Compound & Symmetry & System & Functional & Remark & Result \\
\hline
ULi3O4 & I4/mmm, tetragonal & - & r2SCAN+U & - & conduction-band density-of-states effective mass 6.5 m_e; effective density of states for electrons at T = 300 K 4.2e+20 per cm³; energy separation to the next conduction band of the same spin 0.00 eV; valence-band density-of-states effective mass 43 m_e; effective density of states in the valence band at 300 K 7.2e+21 per cm³; VB1–VB2 splitting in the spin channel of the VBM 0.91 eV \\
zircon-type VLaO4 & - & N_O & r2SCAN with HSE06 band edges & - & unpaired electron count at charge +1 2; unpaired electron count at charge 0 1; unpaired electron count at charge -1 0.00 \\
LuNiSb(110)/SnO2(110) stack & - & - & r2SCAN+rVV10 & - & work of interfacial separation 1.87 J/m²; shortest film–substrate distance 2.12 angstrom; interface dipole potential -1.74 eV \\
MnBeSe2 & P-4m2 & - & HSE03 & - & maximum atom-resolved spin moment 4.484 μB \\
In6S7 & P21/m, monoclinic & - & HSE06 with spin–orbit coupling & - & intrinsic Seebeck coefficient at 600 K with DOS scattering -21 μV/K; intrinsic Seebeck coefficient at 900 K with DOS scattering 23 μV/K \\
MgSeO4 & Cmcm, orthorhombic & - & GGA-PBEsol & - & lowest zone-center optical phonon frequency (negative if imaginary) 113.5 cm⁻¹; directionally averaged lattice thermal conductivity κL at 300 K 7.269 W m-1 K-1; mean phonon thermal conductivity κph at 300 K, excluding phonon-isotope scattering 7.357 W m-1 K-1 \\
Sc2Mg2Zn & I4/mmm & - & r2SCAN meta-GGA & - & EFG tensor eigenvalue Vzz for Sc 0.66 ×10²¹ V/m²; asymmetry parameter of the electric field gradient at Sc 0.00; size of the Sc NMR quadrupolar coupling CQ 3.53 MHz; maximum scandium nuclear quadrupole resonance (NQR) frequency 0.757 MHz; EFG tensor eigenvalue Vzz for Mg -0.08 ×10²¹ V/m²; asymmetry parameter of the electric field gradient at Mg 0.00 \\
Y2SrSi3O10 & P-1, triclinic & - & r2SCAN shifted to the HSE06 gap & - & threshold energy for direct absorption of 1 per micrometer 7.35 eV; theoretical blueshift of the absorption onset from the bandgap 0.53 eV; threshold energy for direct absorption of 10 per micrometer 7.85 eV; α at 589 nm (direct transitions only) 0.00 per μm; ideal solar cell efficiency for a 0.5 μm thick absorber with direct absorption only 0.0 % \\
Cd3Hg & P63/mmc, hexagonal & - & r2SCAN+rVV10 & - & bulk modulus K 55 GPa \\
Zn5Sr & Pnma, orthorhombic & - & r2SCAN meta-GGA & - & average Bader volume per Sr atom 20.4 Å^3; average Bader volume per Zn atom 18.4 Å^3 \\
ScOs2 & P63/mmc & - & r2SCAN meta-GGA & - & electron-phonon resistivity at 300 K 62 μΩ cm \\
a-HfO2 with an Ir3Y metal gate & - & - & r2SCAN meta-GGA & a learned potential made the glass; this method failed a lab check: effective work function on HfO₂ & effective work function (EWF) 3.985 eV \\
TlGaTe2 & I4/mcm & at 300 K & r2SCAN+rVV10 & - & intragrain lattice thermal conductivity along a for a grain size of 100 nm 0.27 W m-1 K-1; intragrain lattice thermal conductivity along b for a grain size of 100 nm 0.27 W m-1 K-1; lattice thermal conductivity κL of an individual 100 nm crystallite along the c axis 1.2 W m-1 K-1 \\
a-Al0.8P0.2O1.7 in contact with GaN & - & - & r2SCAN with hybrid band edges & a learned potential made the glass & valence-edge offset (barrier for holes) 1.547 eV \\
InHfRu2 & Fm-3m, cubic & - & r2SCAN meta-GGA & - & C11 294 GPa; C12 152 GPa; C44 98.8 GPa \\
ScY2B6 & Pbam, orthorhombic & - & r2SCAN meta-GGA & - & Im ε_inter at ħω = 0.5 eV 37; Im ε_inter at ħω = 0.75 eV 23; Im ε_inter at ħω = 1 eV 14; Im ε_inter at ħω = 1.25 eV 12; Im ε_inter at ħω = 1.5 eV 13; Im ε_inter at ħω = 2 eV 13 \\